{"formula": "MgPdPt6", "sg": "P4/mmm", "xc": "DFT-r2SCAN", "interband ε2 (0.5 eV)": 148, "interband ε2 (0.75 eV)": 88, "interband ε2 (1 eV)": 59, "interband ε2 (1.25 eV)": 40, "interband ε2 (1.5 eV)": 32, "interband ε2 (2 eV)": 21}
{"formula": "Hf3 N1 Zr6", "sg": "Cmc2_1, orthorhombic", "case": "(061) surface plane", "xc": "DFT-r2SCAN", "surface energy [J/m2]": 1.89}
{"formula": "GaAlTiO5", "sg": "Amm2", "xc": "DFT-r2SCAN", "volume [Å³/atom]": 10.6}
{"formula": "Br8 I2 Pa1 Rb1", "sg": "P-1, triclinic", "xc": "r²SCAN+rVV10", "field gradient Vzz (I) [×10²¹ V/m²]": 167, "field gradient's asymmetry (I)": 0.06, "quadrupole coupling size (I) [MHz]": 2773, "highest NQR line (I) [MHz]": 831}